Calculated properties

Compound; Space group; System; Theory; Result
Ga₂PtIr; P4/mmm, no. 123; -; r2SCAN meta-GGA; resistivity times mean free path along worst axis 16.0 ×10⁻¹⁶ Ω m²
NiSi2; Fm-3m; -; WC; lowest optical phonon at the zone centre (negative if imaginary) 312.4 cm⁻¹
ZnFe(O2)F5; Imma; -; r2SCAN+U; highest phonon frequency 1626 cm-1
SbVS₄; C2/m, no. 12; two-dimensional (2D) nanosheet, N = 2 layers; PBEsol+DMFT; "largest lasting moment of a d shell in the paramagnet 1.566 μB; largest instantaneous moment of a d shell 2.175 μB; mass enhancement of the quasiparticles 3.385"